Calculated properties

r2SCAN gives EuB4O7 (Pmn21) a mass per unit volume of 5.07 g/cm³ and a cohesive energy of 6.65 eV/atom. r2SCAN gives NaCu5V2S8 (I-4m2) an atomic volume of 21.5 Å3/atom. PBEsol gives a 2D slab of LiSbSe2 (biaxial in-plane strain ε = +2%) a minimum optical phonon frequency ω_min at the Γ point (imaginary modes negative) of -74.00 cm-1. r2SCAN predicts that intermetallic CoRuGa2 (Fm-3m) has a cohesive energy of 4.44 eV/atom. HSE06 predicts that KPd2Se3 (potassium palladium selenide) (R-3m) has a calculated energy gap of 1.20 eV. r2SCAN predicts that SrSi2 (strontium silicide) (P-3m1) (remark: without LO-TO splitting) has a highest-frequency Γ mode without LO–TO splitting of 416 cm-1. r²SCAN+rVV10 gives SrPtAs (P63/mmc) a mass per unit volume of 8.49 g/cm³, an energy relative to competing phases of 18 meV/atom, a cohesive energy of 4.84 eV/atom and an electronic density of states at the Fermi level N(EF) of 0.64 per eV per atom. HSE06 predicts that CaHg2B6O12 (P-1) has a calculated minimum vertical gap between the valence and conduction bands of 4.65 eV, a bandgap calculated with spin–orbit coupling (SOC) of 4.68 eV, a mass per unit volume of 4.38 g/cm³ and an energy relative to competing phases of 51 meV/atom. PBEsol predicts that ordered ZnS0.5Te0.5 (P-4m2) (+1.5% (001) biaxial strain) has a calculated energy gap of 0.91 eV. As measured, unstrained ZnS0.5Te0.5 (alloy) has a band gap of 2.36 eV. PBE gives AlC6 (aluminum carbide) (P6/mmm) a heat of formation of 0.22 eV/atom. PBEsol+SOC predicts that antifluorite Na2Se (Fm-3m) has an average electron effective mass of 0.22 mₑ. PET-OMat-S (machine-learned potential) predicts that AuCu2In (P3m1) (remark: doubtful: it relaxed to a cell whose proportions differ from the given one's by over 8%; without LO-TO splitting) has a highest-frequency Γ mode without LO–TO splitting of 217 cm-1. r²SCAN+rVV10, for the best-conducting or the mean polarisation predicts that Ta2SiCS4 (P-3m1) has an energy of the lowest-lying plasmon mode for the most conducting or the mean polarization of 1.59 eV. PBEsol predicts that MgCd2Te3 (magnesium cadmium telluride) (I-4m2) has an elastic constant C13 of 34.13 GPa, an elastic constant C33 of 48.90 GPa, an elastic constant C44 of 18.28 GPa, a Poisson's ratio (Hill) of 0.350, a polycrystalline longitudinal sound velocity of 3.334 km/s and a transverse wave speed cT in a polycrystalline solid of 1.601 km/s. PBE predicts that hcp Zn (P63/mmc) (-1% strain applied along the [0001] axis) (remark: without LO-TO splitting) has a highest-frequency Γ mode without LO–TO splitting of 133 cm-1. In the lab, unstrained Zn (hcp, P63/mmc) shows a highest zone-centre phonon of 4.57 THz (80 K, Γ3+ mode). r2SCAN predicts that Gd3AuO4F2 (P-1) has a net spin moment of 0.00 μB/atom. r²SCAN+D3(BJ) predicts that Rb4GaVF12 (P-3m1) (+3% uniaxial strain along [0001], other dimensions held) has a strain energy of 0.989 meV/atom and an applied uniaxial stress (σ > 0 for tension) of 0.575 GPa. SevenNet-l3i5+D3(BJ) (machine-learned potential) gives a 2D slab of Hf2ZrSe6 (hafnium zirconium selenide) (R-3) (1 monolayer) an energy of cleavage of 0.42 J/m². r2SCAN gives RuIrGeTi (P4mm) a ρλ figure of merit for basal-plane transport of 9.548 10⁻¹⁶ Ω m² and a ρλ along the c-axis of 37.58 10⁻¹⁶ Ω m². r²SCAN+D3(BJ) predicts that a 2D slab of ordered SnS1.5Se0.5 (Cm) (1 monolayer) has an energy of cleavage of 0.28 J/m². r2SCAN predicts that intermetallic YPd3Ga2 (P6/mmm) has an atomic volume of 17.5 Å3/atom. r²SCAN+D3 predicts that BaIrN (barium iridium nitride) (P42/mmc) has an atomic volume of 20.5 Å3/atom. vdW-DF predicts that a 2D slab of VTeSe (bilayer, parallel stacking, Se above a hollow site) (remark: doubtful) has an electronic DOS in a window of about ±0.2 eV centered on the Fermi energy of 0.281 states/eV per atom and a spin polarisation of the electronic states near the Fermi level of -28.27 %. PBE+D3(BJ) gives ordered Zn0.5Cd0.5Se0.5Te0.5 (P-4m2) (2/2 SL) an atomic volume of 28.6 Å3/atom.